Computed values

PuBaBr4 in C2/c, monoclinic | r²SCAN+rVV10 | me*: 2.40 m₀